Simulation summary

1. Zr3SeS5 (R3): PET-OMat-S+D3(BJ) (machine-learned potential) lowest optical phonon at the zone centre (negative if imaginary) 65.27 cm⁻¹
2. Cu3AsSe4 (I-42m, #121), +1.6% uniaxial deformation along [001]: r²SCAN lowest optical phonon at the zone centre (negative if imaginary) 63.62 cm⁻¹
3. Hf-Al-Mn compound HfAl2Mn3 (P4/mmm, #123), [100], [001] shear strain component = +3.6%: MACE-MPA-0 (machine-learned potential) lowest optical phonon at the zone centre (negative if imaginary) 106.6 cm⁻¹
4. indium aluminum antimonide InAl3Sb4 (R3m, #160): r²SCAN lowest optical phonon at the zone centre (negative if imaginary) 35.15 cm⁻¹, mean lattice thermal conductivity at 300 K 20.05 W/(m K), lattice thermal conductivity across the c axis at 300 K 24.22 W/(m K), mean lattice thermal conductivity at 300 K with a single isotope of each element 20.52 W/(m K)
5. rhombohedral S, P = 2 GPa: r2SCAN+D3(BJ) lowest optical phonon at the zone centre (negative if imaginary) 115.3 cm⁻¹
6. nickel tungsten arsenide NiWAs2 (P6_3/mmc, #194): PET-OMat-S (machine-learned potential) lowest optical phonon at the zone centre (negative if imaginary) 69.78 cm⁻¹
7. magnesium mercury zinc selenide MgHgZn2Se4 (R3m, #160): PBEsol lowest optical phonon at the zone centre (negative if imaginary) 24.84 cm⁻¹, mean lattice thermal conductivity at 300 K 1.813 W/(m K), lattice thermal conductivity across the c axis at 300 K 2.484 W/(m K), mean lattice thermal conductivity at 300 K with a single isotope of each element 1.859 W/(m K)
8. 4H-Ag (P63/mmc), +1% biaxial strain in the (0001) plane: EAM (force field) lowest optical phonon at the zone centre (negative if imaginary) 56.69 cm⁻¹
9. ZnCd2 (Fm-3m): HSE06 lowest optical phonon at the zone centre (negative if imaginary) 91.86 cm⁻¹
10. Cd2Mg3S2Te3 (R3m), -1% biaxial strain in the (0001) plane: PBEsol lowest optical phonon at the zone centre (negative if imaginary) 20.66 cm⁻¹
11. Sc4PAsBi2 (P2/m): r²SCAN lowest optical phonon at the zone centre (negative if imaginary) 71.37 cm⁻¹
12. HfZrRu2Sb2 (P-4m2): HSE06 lowest optical phonon at the zone centre (negative if imaginary) 78.97 cm⁻¹
13. Ag-Cu compound Ag9Cu (P4/mmm, #123): PET-OMat-S (machine-learned potential) lowest optical phonon at the zone centre (negative if imaginary) 31.69 cm⁻¹
14. magnesium aluminum titanium oxide MgAl2TiO6 (R3, #146): rigid-ion Morse (force field) lowest optical phonon at the zone centre (negative if imaginary) 225.8 cm⁻¹
15. SrBaAsI (R3m, #160), under biaxial strain of +0.8% in the (11-20) plane: MACE-MPA-0 (machine-learned potential) lowest optical phonon at the zone centre (negative if imaginary) 45.49 cm⁻¹
16. Zn2Hg3SeTe4 (R3m, #160): PBEsol lowest optical phonon at the zone centre (negative if imaginary) 18.07 cm⁻¹
17. Sr-Ag-Au compound SrAg2Au2 (I4/mmm, #139): WC lowest optical phonon at the zone centre (negative if imaginary) 69.39 cm⁻¹
18. BaSbO3 (R-3, #148), under biaxial strain of -2.25% in the (11-20) plane: PBEsol lowest optical phonon at the zone centre (negative if imaginary) 57.59 cm⁻¹
19. lithium lead selenide Li2PbSe3 (Imm2, #44): PBEsol lowest optical phonon at the zone centre (negative if imaginary) 32.21 cm⁻¹
20. NbTa3AsSb3 (Cm, #8): PET-OMAD-S (machine-learned potential) lowest optical phonon at the zone centre (negative if imaginary) 80.06 cm⁻¹
21. cadmium zinc sulfide Cd4ZnS5 (I-4m2, #119): Stillinger-Weber (force field) lowest optical phonon at the zone centre (negative if imaginary) 59.38 cm⁻¹
22. zirconium aluminum germanide ZrAlGe (P-62m, #189): PBEsol lowest optical phonon at the zone centre (negative if imaginary) 78.22 cm⁻¹
23. mercury zinc selenide Hg3Zn4Se7 (R3, #146), using the Cd3Zn4Se7 cell parameters: PET-OMat-S (machine-learned potential) lowest optical phonon at the zone centre (negative if imaginary) 29.49 cm⁻¹
24. Mo4S2Se5Te (P3m1, #156), using the Ti4S2Se5Te cell parameters: r2SCAN+rVV10 lowest optical phonon at the zone centre (negative if imaginary) 19.23 cm⁻¹